DFT results

Compound; Space group; Method; HSE06 spin-splitting energy ΔE at the CBM [meV]; HSE06 k-linear spin-splitting coefficient at the CBM [eV Å]; Rashba character of the spin texture around the conduction band minimum in HSE06 [%]; Valley splitting at the valence band maximum (HSE06) [meV]; Direct–fundamental bandgap difference ΔE_g in HSE06 with SOC [eV]
Zn4Be12PoSe15; Cm; HSE06 with spin-orbit coupling; 0.000; 0.01; 0.00; 0.000; 0.00